DFT results

Q: What does MS2 give for the barium copper germanide BaCuGe2 (R-3m, rhombohedral)?
A: The cell volume (hexagonal axes, 12 atoms) is 270.3 Å³ and the volume per atom is 22.52 Å³.

Task: estimate the DFT (LDA) result for the cesium thallium fluoride CsTlF3 (Fm-3m, cubic).
Answer: cell volume (Z = 8) 806.0 Å³ and volume per atom 20.15 Å³

Task: estimate the SevenNet-0 (machine-learned potential) result for As2BRb3 (C2/c, monoclinic) (remark: doubtful: it relaxed to a cell whose proportions differ from the given one's by over 8%).
Answer: cell volume (24 atoms) 879.6 Å³

Q: What does SCAN give for copper (Cu)?
A: The cell volume (4 atoms) is 45.36 Å³ and the volume per atom is 11.34 Å³.

Q: What does PET-MAD-S 1.6 (machine-learned potential) give for Nb2AsP (Cm)?
A: The cell volume is 268.2 Å³ and the number of formula units Z is 4.

Q: What does DFT-PBE give for aluminium monoxycarbide (Al2CO) (P-6m2, hexagonal)?
A: The cell volume is 42.87 Å³ and the number of atoms in the cell is 4.

Task: estimate the rev-vdW-DF2 result for the cobalt copper oxide CoCuO4 (Amm2, orthorhombic).
Answer: cell volume 109.4 Å³ and number of atoms in the cell 12

Task: estimate the DFT-PBEsol result for V4O9 (Pnma).
Answer: cell volume 581.9 Å³ and number of atoms in the cell 52

Q: What does DFT-r2SCAN give for the calcium magnesium antimonide CaMg2Sb2 (I4/mmm, tetragonal)?
A: The cell volume is 281.3 Å³ and the number of formula units Z is 2.

Task: estimate the PBE+U result for the strontium iron cobalt oxide SrFeCo4O7 (Cmc2_1, orthorhombic).
Answer: cell volume (52 atoms) 646.9 Å³

Task: estimate the rVV10 result for Ti2Br5Cl (Amm2).
Answer: cell volume 439.3 Å³, number of formula units Z 2 and volume per atom 27.46 Å³

Q: What does r2SCAN+U give for CoPO4 (Cmcm)?
A: The cell volume is 254.9 Å³ and the number of atoms in the cell is 24.

Q: What does DFT-r2SCAN give for the nickel chromium vanadium oxide NiCrVO5 (C2/c, monoclinic)?
A: The cell volume is 370.9 Å³ and the number of formula units Z is 4.

Task: estimate the DFT (LDA) result for the vanadium nitride V3N2 (R-3c, rhombohedral).
Answer: cell volume (hexagonal axes, 30 atoms) 282.6 Å³ and volume per atom 9.421 Å³

Q: What does r2SCAN+rVV10 give for the Fe-Co compound Fe4Co5 (I4/mmm, tetragonal)?
A: The cell volume is 201.8 Å³, the number of formula units Z is 2 and the volume per atom is 11.21 Å³.

Q: What does PET-OMat-S (machine-learned potential) give for the copper tin sulfide Cu3Sn2S2 (R-3m, rhombohedral)?
A: The cell volume (hexagonal axes) is 387.3 Å³ and the number of formula units Z is 3.